Simulation summary

SrCu2GeSb2 (space group P-3m1) by HSE06 -> conventional cell volume 137.7 Å³, number of atoms in the cell 6